DFT results

We ran HSE06 on a native oxygen interstitial in glassy Al2MgO4 (mean value for the sites sampled) (remark: this method failed its lab check; a learned potential made the glass) and found that its effective correlation energy U for charge state 0 is 1.32 eV and its effective correlation energy U for charge state -1 is -0.02 eV.

We ran HSE06 on holes trapped by the film itself in glassy Si2N2O (mean value for the sites sampled) (remark: this method failed its lab check in oxides; a learned potential made the glass) and found that its effective correlation energy U for charge state +1 is 0.87 eV.

When interstitial O in amorphous La2Si2O7 (mean over sites) is calculated with HSE06 (remark: this method failed its lab check; a learned potential made the glass), the effective correlation energy U for charge state 0 is 1.45 eV and the effective correlation energy U for charge state -1 is -0.96 eV.

We ran HSE06 on rhenium substituting for aluminum in glassy Al2O3 (mean value for the sites sampled) (remark: this method failed its lab check; a learned potential made the glass) and found that its effective correlation energy U for charge state +2 is 1.06 eV, its effective correlation energy U for charge state +1 is 1.69 eV and its effective correlation energy U for charge state 0 is 0.90 eV.

When Rh on La's site in amorphous La2O3 (mean over sites) is calculated with HSE06 (remark: this method failed its lab check; a learned potential made the glass), the effective correlation energy U for charge state 0 is 0.71 eV and the effective correlation energy U for charge state -1 is 0.80 eV.

When Si on Sc's site in amorphous Sc2O3 (mean over sites) is calculated with HSE06 (remark: this method failed its lab check; a learned potential made the glass; only 1 of 6 sites gave a value), the effective correlation energy U for charge state 0 is -1.38 eV.

When silicon substituting for aluminum in glassy Al3NO3 (mean value for the sites sampled) is calculated with HSE06 (remark: this method failed its lab check in oxides; a learned potential made the glass), the effective correlation energy U for charge state 0 is -1.02 eV.

We ran HSE06 on rhodium substituting for aluminum in glassy Al2HfO5 (mean value for the sites sampled) (remark: this method failed its lab check; a learned potential made the glass) and found that its effective correlation energy U for charge state 0 is 1.45 eV and its effective correlation energy U for charge state -1 is 1.25 eV.